Calculated properties

## scandium yttrium gallium oxide (Sc6YGaO12) (R-3, rhombohedral)
MACE-MPA-0 (machine-learned potential) results
lowest optical phonon frequency at Γ (imaginary shown as negative): 120.3 cm^-1

## In4AlP4Sb (Imm2), -0.75% uniaxial strain along [010]
DFT-HSE06 results
lowest optical phonon frequency at Γ (imaginary shown as negative): 41.30 cm^-1